Simulation summary

Q: What does r²SCAN+rVV10 and r²SCAN give for boron nitride in P-6m2?
A: The electron Fröhlich coupling constant is 0.666, the polaron binding energy for electrons is 111 meV, the electron polaron effective mass is 0.94 mₑ and the average ħω_LO is 171 meV.

Task: estimate the r²SCAN result for B1 Ba1 Li1 O3 in P2<sub>1</sub>/c.
Answer: electron Fröhlich coupling constant 3.87, polaron binding energy for electrons 207 meV, electron polaron effective mass 2.2 mₑ, hole–LO-phonon Fröhlich coupling α<sub>h</sub> 8.42 and average ħω_LO 51 meV

Task: estimate the r²SCAN result for Hf3 O12 Sn1 Sr4 in P-1.
Answer: electron Fröhlich coupling constant 2.03, polaron binding energy for electrons 141 meV, electron polaron effective mass 0.67 mₑ and average ħω_LO 68 meV

Q: What does r²SCAN give for LiTaF6 in R-3?
A: The electron Fröhlich coupling constant is 18.6, the hole–LO-phonon Fröhlich coupling α<sub>h</sub> is 17.7 and the average ħω_LO is 60 meV.

Task: estimate the r²SCAN+rVV10 and r²SCAN result for LiBrO4·3H2O in P63mc.
Answer: electron Fröhlich coupling constant 3.22, polaron binding energy for electrons 220 meV, electron polaron effective mass 1.8 mₑ, hole–LO-phonon Fröhlich coupling α<sub>h</sub> 9.98 and average ħω_LO 65 meV

Q: What does r²SCAN give for Ge3 S4 Sr1 in Pm?
A: The electron Fröhlich coupling constant is 0.897, the polaron binding energy for electrons is 23 meV, the electron polaron effective mass is 0.36 mₑ, the hole–LO-phonon Fröhlich coupling α<sub>h</sub> is 1.44, the h⁺ polaron binding energy is 38 meV and the hole-polaron mass m<sub>pol</sub> is 1.3 mₑ.

Task: estimate the r²SCAN result for F7 Ge1 In1 in P2<sub>1</sub>.
Answer: electron Fröhlich coupling constant 3.55, polaron binding energy for electrons 176 meV, electron polaron effective mass 0.98 mₑ, hole–LO-phonon Fröhlich coupling α<sub>h</sub> 15.6 and average ħω_LO 47 meV

Q: What does r²SCAN give for orthorhombic Ba2SiO4 in Pnma?
A: The electron Fröhlich coupling constant is 3.67, the polaron binding energy for electrons is 171 meV, the electron polaron effective mass is 1.7 mₑ, the hole–LO-phonon Fröhlich coupling α<sub>h</sub> is 9.65 and the average ħω_LO is 44 meV.

Task: estimate the r²SCAN+rVV10 and r²SCAN result for Cs1 Ge1 S4 Sm1 in P2<sub>1</sub>2<sub>1</sub>2<sub>1</sub>.
Answer: electron Fröhlich coupling constant 3.71, polaron binding energy for electrons 93 meV and average ħω_LO 24 meV

Q: What does r²SCAN give for Al2 Cs2 O10 Si3 in Fdd2?
A: The electron Fröhlich coupling constant is 4.53, the polaron binding energy for electrons is 156 meV, the electron polaron effective mass is 1.4 mₑ, the hole–LO-phonon Fröhlich coupling α<sub>h</sub> is 13.3 and the average ħω_LO is 32 meV.

Q: What does r²SCAN+rVV10 and r²SCAN give for Ag1 Al1 Cd2 Se4 in I-42m?
A: The electron Fröhlich coupling constant is 0.437, the polaron binding energy for electrons is 11 meV, the electron polaron effective mass is 0.14 mₑ, the hole–LO-phonon Fröhlich coupling α<sub>h</sub> is 1.26, the h⁺ polaron binding energy is 32 meV and the average ħω_LO is 26 meV.

Q: What does r²SCAN+rVV10 and r²SCAN give for BaZnCl4 in Pbcn?
A: The electron Fröhlich coupling constant is 4.09, the polaron binding energy for electrons is 86 meV, the electron polaron effective mass is 1.3 mₑ, the hole–LO-phonon Fröhlich coupling α<sub>h</sub> is 8.14 and the average ħω_LO is 20 meV.

Task: estimate the r²SCAN result for BaSrTa2O7 in Immm.
Answer: electron Fröhlich coupling constant 2.63, polaron binding energy for electrons 184 meV and average ħω_LO 70 meV

Q: What does r²SCAN+rVV10 and r²SCAN give for bromine nitrate in P2<sub>1</sub>2<sub>1</sub>2<sub>1</sub>?
A: The electron Fröhlich coupling constant is 3.30, the polaron binding energy for electrons is 133 meV, the hole–LO-phonon Fröhlich coupling α<sub>h</sub> is 4.64, the h⁺ polaron binding energy is 204 meV and the average ħω_LO is 42 meV.

Q: What does r²SCAN give for perovskite BiRhO<sub>3</sub>?
A: The electron Fröhlich coupling constant is 2.73, the polaron binding energy for electrons is 71 meV, the electron polaron effective mass is 3.7 mₑ, the hole–LO-phonon Fröhlich coupling α<sub>h</sub> is 2.39, the h⁺ polaron binding energy is 62 meV and the hole-polaron mass m<sub>pol</sub> is 2.7 mₑ.

Q: What does r²SCAN give for Sr2Ti6O11N2 in Cm?
A: The electron Fröhlich coupling constant is 5.76, the hole–LO-phonon Fröhlich coupling α<sub>h</sub> is 5.76 and the average ħω_LO is 74 meV.

Q: What does r²SCAN give for La4 O12 Zr3 in P-1?
A: The electron Fröhlich coupling constant is 3.80, the polaron binding energy for electrons is 283 meV and the average ħω_LO is 70 meV.

Q: What does r²SCAN give for Ba7Sn(BO3)6 in R-3?
A: The electron Fröhlich coupling constant is 3.59, the polaron binding energy for electrons is 171 meV, the electron polaron effective mass is 1.5 mₑ, the hole–LO-phonon Fröhlich coupling α<sub>h</sub> is 17.0 and the average ħω_LO is 45 meV.

Q: What does r²SCAN+rVV10 and r²SCAN give for CdI2-type zirconium diselenide?
A: The electron Fröhlich coupling constant is 1.19, the polaron binding energy for electrons is 32 meV, the electron polaron effective mass is 0.67 mₑ, the hole–LO-phonon Fröhlich coupling α<sub>h</sub> is 1.43, the h⁺ polaron binding energy is 40 meV and the average ħω_LO is 27 meV.

Task: estimate the r²SCAN result for β-silver aluminate.
Answer: electron Fröhlich coupling constant 1.59, polaron binding energy for electrons 82 meV, electron polaron effective mass 0.52 mₑ, hole–LO-phonon Fröhlich coupling α<sub>h</sub> 4.30, h⁺ polaron binding energy 230 meV and hole-polaron mass m<sub>pol</sub> 8.7 mₑ

Q: What does r²SCAN give for Al1 Be1 Na3 O8 Si2 in P2<sub>1</sub>2<sub>1</sub>2?
A: The electron Fröhlich coupling constant is 2.56, the polaron binding energy for electrons is 183 meV, the electron polaron effective mass is 0.83 mₑ and the average ħω_LO is 69 meV.

Task: estimate the r²SCAN+rVV10 and r²SCAN result for vacancy-ordered double perovskite Cs2PtCl6 in Fm-3m.
Answer: electron Fröhlich coupling constant 3.14, polaron binding energy for electrons 46 meV, electron polaron effective mass 1.6 mₑ, hole–LO-phonon Fröhlich coupling α<sub>h</sub> 7.43 and average ħω_LO 14 meV

Q: What does r²SCAN give for defect-spinel aluminum sulfide?
A: The electron Fröhlich coupling constant is 0.858, the polaron binding energy for electrons is 49 meV and the electron polaron effective mass is 0.46 mₑ.

Q: What does r²SCAN+rVV10 and r²SCAN give for Ag2 Cd1 Se3 Si1 Te1 in Cm?
A: The electron Fröhlich coupling constant is 0.317, the polaron binding energy for electrons is 6.8 meV, the electron polaron effective mass is 0.12 mₑ, the hole–LO-phonon Fröhlich coupling α<sub>h</sub> is 0.912, the h⁺ polaron binding energy is 20 meV and the hole-polaron mass m<sub>pol</sub> is 1.0 mₑ.